compound  space group  functional  result
L12 Fe3Ge  -  vdW-DF-cx  cell volume V 46.33 Å³; number of atoms in the cell 4
Ga4PBi2Sb  I-42m  PBE+D3  cell volume V 453.4 Å³; number of formula units Z 2
Fe3InRh4  #139  r2SCAN  cell volume V 227.5 Å³; number of formula units Z 2
C16H16N2Te4  P-1  rVV10  cell volume V 463.1 Å³; number of formula units Z 1; volume per atom 12.19 Å³
F5ScTl2  #15  r2SCAN  cell volume V 571.2 Å³; number of atoms in the cell 32; volume per atom 17.85 Å³
Al6AsN5  #157  r2SCAN+rVV10  cell volume V 142.3 Å³; number of atoms in the cell 12
AgLi3  #194  PBEsol  cell volume V (Z = 2) 130.7 Å³
CrF6Ni  #148  r2SCAN  cell volume V (hexagonal axes, Z = 3) 273.7 Å³